Calculated properties

formula, symmetry, case, experimental value, method, remark, result
NiW2O6, P42/mnm, -, -, "PET-OMat, harmonic, on a structure that the potential relaxed and DFT didn't", -, "MLIP ratio of the top to the bottom of the first phonon gap (1 if gapless) 1.03; MLIP zero-point energy E_ZPE 69.0 meV atom⁻¹; S_vib (298 K, MLIP) 166.5 J/(mol K)"
Ru2RhAl3, P4/mmm, -, -, PBEsol+DMFT, -, coefficient of the T-linear term in the electronic heat capacity 9.864 mJ/(mol K²)
Zr2GeAs, R-3m, -, -, r2SCAN, -, E above hull 22 meV atom⁻¹; cohesive energy per atom 5.61 eV atom⁻¹; electronic density of states at the Fermi level N(EF) 0.42 per eV per atom; γ_band 4.00 mJ/(mol K²); density ρ 6.71 g/cm³
MgAg2GeS4, P-42m, -, -, r2SCAN, -, lowest zone-center optical phonon frequency (negative if imaginary) 32.87 cm⁻¹; directionally averaged linear coefficient of thermal expansion (CTE) at 300 K 4.679 ppm/K; average Grüneisen parameter at 300 K 0.512; heat capacity Cp at 300 K 181.44 J/(mol K); S at 298.15 K 274.56 J/(mol K)
Sn2V2CGe3, Pmm2, -, -, PBEsol+DMFT, -, coefficient of the T-linear term in the electronic heat capacity 24.128 mJ/(mol K²)
Zr4CON2, P2/m, -, -, r2SCAN, -, E above hull 48 meV atom⁻¹; cohesive energy per atom 7.28 eV atom⁻¹; electronic density of states at the Fermi level N(EF) 0.28 per eV per atom; γ_band 5.20 mJ/(mol K²); density ρ 7.08 g/cm³
CeAm2O6, P-3m1, -, -, r2SCAN, -, E above hull 11 meV atom⁻¹; cohesive energy per atom 6.13 eV atom⁻¹; electronic density of states at the Fermi level N(EF) 0.58 per eV per atom; γ_band 12.24 mJ/(mol K²); density ρ 10.15 g/cm³; ΔEf with SOC -3.373 eV atom⁻¹
C7H7CaNO6, C2/c, -, -, r²SCAN+rVV10, -, S_vib(50 K) 29 J/(mol K); S_vib(100 K) 84 J/(mol K); S_vib(200 K) 185 J/(mol K); S_vib(298 K) 271 J/(mol K); S_vib(600 K) 488 J/(mol K); S_vib(1000 K) 700 J/(mol K)
Mg3Pt3Al, Cmmm, -, -, r2SCAN, -, E above hull 81 meV atom⁻¹; cohesive energy per atom 4.53 eV atom⁻¹; electronic density of states at the Fermi level N(EF) 0.32 per eV per atom; γ_band 5.25 mJ/(mol K²); density ρ 9.55 g/cm³; ΔEf with SOC -0.815 eV atom⁻¹
Sr3Ni3Cu, Cmcm, -, -, r2SCAN, -, E above hull 106 meV atom⁻¹; cohesive energy per atom 3.27 eV atom⁻¹; electronic density of states at the Fermi level N(EF) 0.64 per eV per atom; γ_band 10.50 mJ/(mol K²); density ρ 5.44 g/cm³
B2 iron rhodium (FeRh), -, -, -, r2SCAN, -, CV at 50 K 10.4 J/(mol K); CV at 100 K 29.4 J/(mol K); CV at 200 K 43.0 J/(mol K); CV at 298 K 46.6 J/(mol K); CV at 600 K 49.0 J/(mol K); CV at 1000 K 49.6 J/(mol K)
MgNiAl5, I4/mmm, -, -, "PET-MAD, harmonic, on a structure that the potential relaxed and DFT didn't", -, "MLIP ratio of the top to the bottom of the first phonon gap (1 if gapless) 1; MLIP zero-point energy E_ZPE 41.6 meV atom⁻¹; S_vib (298 K, MLIP) 182.0 J/(mol K)"
BaZnO2, Pnma, -, -, r2SCAN, -, S_vib(50 K) 12.0 J/(mol K); S_vib(100 K) 36.4 J/(mol K); S_vib(200 K) 80.0 J/(mol K); S_vib(298 K) 112.4 J/(mol K); S_vib(600 K) 176.8 J/(mol K); S_vib(1000 K) 226.8 J/(mol K)
orthorhombic magnesium tin nitride (MgSnN2), -, -, -, r2SCAN, -, S_vib(50 K) 3.6 J/(mol K); S_vib(100 K) 15.6 J/(mol K); S_vib(200 K) 43.2 J/(mol K); S_vib(298 K) 68.8 J/(mol K); S_vib(600 K) 127.2 J/(mol K); S_vib(1000 K) 175.2 J/(mol K)
LiZrCl4, P2/m, -, -, r²SCAN+rVV10, -, E above hull 46 meV atom⁻¹; cohesive energy per atom 4.23 eV atom⁻¹; electronic density of states at the Fermi level N(EF) 0.22 per eV per atom; γ_band 3.12 mJ/(mol K²); density ρ 3.00 g/cm³
TbNi4Si, Cmmm, -, -, r2SCAN, -, E above hull 0.0 meV atom⁻¹; electronic density of states at the Fermi level N(EF) 0.59 per eV per atom; γ_band 8.34 mJ/(mol K²); density ρ 8.78 g/cm³
caesium hydroxide (CsOH), Pnma, -, CsOH (Cmcm): standard entropy = 98.74 J/(mol K) (298 K), r2SCAN, -, S_vib(50 K) 19.2 J/(mol K); S_vib(100 K) 42.6 J/(mol K); S_vib(200 K) 73.5 J/(mol K); S_vib(298 K) 94.2 J/(mol K); S_vib(600 K) 135.3 J/(mol K); S_vib(1000 K) 168.0 J/(mol K)
CrRh2Se4, C2/m, -, -, r2SCAN, -, E above hull 42 meV atom⁻¹; electronic density of states at the Fermi level N(EF) 0.24 per eV per atom; γ_band 3.92 mJ/(mol K²); density ρ 7.06 g/cm³
CaZrTiIr2, I-4m2, -, -, r2SCAN, -, E above hull 44 meV atom⁻¹; cohesive energy per atom 6.10 eV atom⁻¹; electronic density of states at the Fermi level N(EF) 0.76 per eV per atom; γ_band 9.00 mJ/(mol K²); density ρ 8.94 g/cm³; ΔEf with SOC -0.752 eV atom⁻¹
amorphous Ge–S (49 at.% Ge and 51 at.% S), -, -, -, r²SCAN+rVV10, a learned potential made the glass, S_vib(300 K) 3.96 k_B per atom; zero-point vibrational energy (ZPVE) 36.4 meV atom⁻¹
MoNi3Pd3, P63/m, -, -, r2SCAN, -, E above hull 66 meV atom⁻¹; cohesive energy per atom 4.55 eV atom⁻¹; electronic density of states at the Fermi level N(EF) 0.57 per eV per atom; γ_band 9.31 mJ/(mol K²); density ρ 10.76 g/cm³
MgFe2SiP, I4mm, on the lattice of CdFe2SiP, -, PBEsol+DMFT, -, coefficient of the T-linear term in the electronic heat capacity 14.100 mJ/(mol K²)
Ce2SeS, R-3m, -, -, r2SCAN, -, E above hull 0.0 meV atom⁻¹; cohesive energy per atom 5.61 eV atom⁻¹; electronic density of states at the Fermi level N(EF) 0.78 per eV per atom; γ_band 7.40 mJ/(mol K²); density ρ 6.25 g/cm³
MnNbVSe4, Cm, -, -, r2SCAN, -, E above hull 73 meV atom⁻¹; cohesive energy per atom 4.46 eV atom⁻¹; electronic density of states at the Fermi level N(EF) 0.17 per eV per atom; γ_band 2.80 mJ/(mol K²); density ρ 5.98 g/cm³
iron pernitride (FeN2), Pnnm, -, -, r2SCAN, -, CV at 50 K 2.1 J/(mol K); CV at 100 K 11.4 J/(mol K); CV at 200 K 33.3 J/(mol K); CV at 298 K 47.7 J/(mol K); CV at 600 K 65.1 J/(mol K); CV at 1000 K 71.1 J/(mol K)
In4SnS4, Pa-3, -, -, "r²SCAN, harmonic", -, ratio of upper to lower edge energy of the lowest-energy phonon gap with the r2SCAN meta-GGA (taken as 1 if gapless) 1.13; E_ZPE (r2SCAN) 31.8 meV atom⁻¹; r2SCAN phonon entropy Sph(298 K) 321.3 J/(mol K)
Ru2B3, P63/mmc, sheared by +3.38% between the [11-20] and [0001] axes, -, PBEsol+DMFT, -, coefficient of the T-linear term in the electronic heat capacity 2.545 mJ/(mol K²)
Zr3Pd2PtZn3, P-62m, -, -, r2SCAN, -, E above hull 35 meV atom⁻¹; cohesive energy per atom 4.61 eV atom⁻¹; electronic density of states at the Fermi level N(EF) 0.57 per eV per atom; γ_band 12.06 mJ/(mol K²); density ρ 9.35 g/cm³; ΔEf with SOC -0.674 eV atom⁻¹
AgGa3Al4, Imm2, -, -, r2SCAN, -, E above hull 129 meV atom⁻¹; cohesive energy per atom 3.10 eV atom⁻¹; electronic density of states at the Fermi level N(EF) 0.35 per eV per atom; γ_band 6.56 mJ/(mol K²); density ρ 5.06 g/cm³
Sc2CoSi2, P4/mbm, -, -, PBEsol+DMFT, -, coefficient of the T-linear term in the electronic heat capacity 10.715 mJ/(mol K²)
BaC8, P6/mmm, -, -, r2SCAN, -, E above hull 8 meV atom⁻¹; cohesive energy per atom 7.10 eV atom⁻¹; electronic density of states at the Fermi level N(EF) 0.21 per eV per atom; γ_band 4.50 mJ/(mol K²); density ρ 3.44 g/cm³
SrPd2Sb, R-3m, -, -, r2SCAN, -, E above hull 50 meV atom⁻¹; cohesive energy per atom 3.94 eV atom⁻¹; electronic density of states at the Fermi level N(EF) 0.44 per eV per atom; γ_band 4.16 mJ/(mol K²); density ρ 7.34 g/cm³; ΔEf with SOC -0.795 eV atom⁻¹